Computed values

Calculations on ZnAu2F8 (space group C2/m, no. 12) with r²SCAN+rVV10 yield a density of 6.87 g/cm³.